Simulation summary

LDA run on tetragonal MgZn₂Se₃ [No. 119] finished: lowest optical phonon at the zone centre (negative if imaginary) = 62.37 cm⁻¹
r2SCAN+rVV10 run on tetragonal CsBrF [No. 139] finished: density = 4.31 g/cm³, energy above competing phases = -20 meV/atom, cohesive energy = 3.05 eV/atom
PBE run on tetragonal Y₂Pt₂Pb [No. 127] finished: energy above competing phases = -27 meV/atom
r2SCAN run on trigonal Hf₂SiO₆ [No. 149] finished: electronic permittivity = 4.20, lowest optical vibration at Γ = 105 cm⁻¹, highest vibration at Γ, with the longitudinal shift = 809 cm⁻¹, mean frequency of the polar vibrations = 222 cm⁻¹
PBE+D3(BJ) run on AgSn3 [P-6m2] finished: density of states within about 0.2 eV of the Fermi level = 0.454 states/eV per atom
LDA run on B2 CsCl finished: bulk modulus = 25 GPa [experiment: bulk modulus = 18.2 GPa (CsCl type)]
r2SCAN, for the best-conducting or the mean polarisation run on cubic NaPdCd₂ [No. 225] finished: energy of the lowest plasmon for the best-conducting or the mean polarisation = 7.60 eV
r2SCAN with independent particles and HSE06's gap, at long wavelengths run on Ba3MoO6 [Fm-3m], gap: HSE06, wavelength: 589, thickness: 500 finished: long-wave refractive index by independent particles = 2.11, long-wave birefringence by independent particles = 0.000
r2SCAN run on Ge, (111)-oriented surface, 6.7-Å-thick slab passivated with hydrogen (remark: doubtful: it includes the strain energy of another functional's geometry) finished: surface energy relative to the bulk and H2 molecules = 0.276 J/m²
r2SCAN run on cubic RaTaO₃ [No. 221] finished: least plasma energy over polarisations = 4.76 eV, share of sunlight that a flat surface absorbs = 35 %, transmittance of daylight through a film 200 nm thick = 34 %
r2SCAN run on tetragonal LuGaAl₂ [No. 123] finished: resistivity at 300 K of a square wire 8 nm wide in r2SCAN = 23.4 μΩ cm
PBEsol run on γ-TiAl, under 6 GPa finished: volume = 15.1 Å³ per atom